Simulation summary

1. tetragonal Co₃Fe₃Ge₂ (#115): r2SCAN volume of the unit cell (8 atoms) 91.68 Å³, volume per atom 11.46 Å³
2. TlSb2Se (P-1): r2SCAN conventional cell volume (Z = 2) 273.2 Å³, volume per atom 34.15 Å³
3. 3R-silver gallate: r2SCAN+rVV10 cell volume (hexagonal axes, 12 atoms) 142.1 Å³, volume per atom 11.84 Å³
4. rhombohedral Bi₂PbO₄ (#166): vdW-DF3-opt2 unit cell volume (hexagonal axes) 411.8 Å³, number of atoms in the cell 21
5. Se2S (P1): r2SCAN+rVV10 volume of the unit cell 176.2 Å³, number of formula units Z 2, volume per atom 29.36 Å³
6. tetragonal Ni₂CoP (#81): r2SCAN+rVV10 conventional cell volume (32 atoms) 337.0 Å³
7. monoclinic LaBr₂I (#11): HSE06 unit cell volume (Z = 2) 273.9 Å³
8. β-gallium monosulfide (#194): r2SCAN conventional cell volume (8 atoms) 179.8 Å³
9. cubic perovskite VBaO₃: r2SCAN+U unit cell volume 61.10 Å³, number of formula units Z 1
10. monoclinic GeSiO₄ (#5): PBE conventional cell volume 387.0 Å³, number of formula units Z 4, volume per atom 16.13 Å³
11. trigonal germanium monophosphide (#164): PBEsol+D3(BJ) cell volume 73.98 Å³, number of atoms in the cell 4
12. tavorite-type iron(III) sulfate fluoride (#15): r2SCAN+U cell volume (Z = 4) 332.1 Å³
13. TlAlF4 (P4/mmm): r2SCAN unit cell volume 83.92 Å³, number of formula units Z 1, volume per atom 13.99 Å³
14. sulvanite-type copper tantalum sulfide (#215): PBE volume of the unit cell 171.5 Å³, number of atoms in the cell 8, volume per atom 21.43 Å³
15. triclinic BiK₃O₄ (#2): PBEsol cell volume V (Z = 2) 301.6 Å³
16. rhombohedral ZnCd₃S₄ (#166): WC unit-cell volume (hexagonal axes) 450.3 Å³, number of atoms in the cell 24
17. NbW (Pm-3m): PBE volume of the unit cell (Z = 1) 33.84 Å³, volume per atom 16.92 Å³
18. trigonal zinc(II) selenide (#156): PBEsol unit cell volume (16 atoms) 357.8 Å³, volume per atom 22.36 Å³
19. CsSnCl3 (P21/c): PBE cell volume (Z = 4) 774.2 Å³
20. monoclinic LaSr₂NaSe₄ (#10): LDA cell volume (Z = 1) 221.4 Å³
21. 312 MAX phase Ti₃GeC₂: revPBE unit-cell volume 150.8 Å³, number of atoms in the cell 12
22. hexagonal barium sulphide (#194): r2SCAN unit cell volume 130.4 Å³, number of formula units Z 2
23. hexagonal tantalum digermanide (#180): PET-OMAD-S (machine-learned potential) unit cell volume 142.2 Å³, number of formula units Z 3
24. triclinic lithium metavanadate (#2): r2SCAN+U cell volume V 243.6 Å³, number of atoms in the cell 20, volume per atom 12.18 Å³